DFT results

Task: estimate the r2SCAN+rVV10 result for triclinic ScVWO7 [No. 2].
Answer: cell volume (Z = 8) 1007 Å³